Simulation summary

Q: What does r2SCAN+U+rVV10 give for the W6PCl17(100) surface (C2, No. 5) (Cl-terminated, with 3 Cl beneath, from the bulk band edges)?
A: The surface electron affinity is 5.84 eV.